{"compound": "InGaNpCl6", "space_group": "P42nm", "method": "r2SCAN+U", "electrons per atom (filled shells, Np 6d)": 2.1, "electrons per atom (filled shells, Np 5f)": 3.8, "band centre from the valence band top (filled shells, Np 5f) [eV]": -1.92, "electrons per atom (filled shells, Cl 3p)": 5.3, "band centre from the valence band top (filled shells, Cl 3p) [eV]": -2.85}
{"compound": "Cs2GeW3O12", "space_group": "#5", "method": "r2SCAN", "electrons per atom (filled shells, Cs 5p)": 6.0, "band centre from the valence band top (filled shells, Cs 5p) [eV]": -6.06, "electrons per atom (filled shells, Ge 4s)": 0.5, "band centre from the valence band top (filled shells, Ge 4s) [eV]": -7.68, "electrons per atom (filled shells, Ge 4p)": 0.9, "band centre from the valence band top (filled shells, Ge 4p) [eV]": -4.70}
{"compound": "Dy2PmTl3S6", "space_group": "#12", "method": "r2SCAN+rVV10", "electrons per atom (filled shells, Tl 6s)": 1.9, "band centre from the valence band top (filled shells, Tl 6s) [eV]": -4.58, "electrons per atom (filled shells, Tl 6p)": 0.9, "electrons per atom (filled shells, Pm 5d)": 1.8, "electrons per atom (filled shells, Dy 5d)": 1.8, "electrons per atom (filled shells, S 3p)": 4.7}
{"compound": "NbFe4Sn", "space_group": "F-43m", "method": "r2SCAN", "electrons per atom (filled shells, Sn 5p)": 3.2, "band centre from the Fermi level (filled shells, Sn 5p) [eV]": -3.90}